Computed values

formula  theory  normal stiffness [GPa/nm]  in-plane interlayer spring constant per unit area (k∥) [GPa/nm]  interlayer gap between outermost atomic planes [angstrom]
bilayer Sb2SeS2  r2SCAN+rVV10  40.7  14.5  2.791